| formula | symmetry | functional | result |
|---|---|---|---|
| Fe2Ga5N7 | Imm2 | r²SCAN | unit cell volume 319.5 Å³; number of atoms in the cell 28; volume per atom 11.41 Å³ |
| Cu₂La₃Sn₇ | Cmmm | r²SCAN | cell volume 613.9 Å³; number of formula units Z 2 |